DFT results

Compound, Space group, Functional, Enthalpy of formation [eV atom⁻¹], experimental value
RbNa2HSe2, I4mm, PBE, -0.84, -
ReVO6, "P1, No. 1", r2SCAN, -1.97, -
RaSrHf2O6, Cmmm, r2SCAN, -3.59, -
In3La, "P63/mmc, No. 194", PBE, -0.48, "In3La (AuCu3 type, Pm-3m): formation enthalpy = -209 kJ/mol (298 K, calorimetry)"
Gd2Mn2I, Cmcm, r2SCAN+rVV10, -0.41, -
CaLaH4F, R3m, r2SCAN, -1.40, -
ordered Na0.5Li0.5BaF3, "P-3m1, No. 164", r2SCAN, -3.66, -
BaCoIO6, C2/m, r2SCAN+U, -1.24, -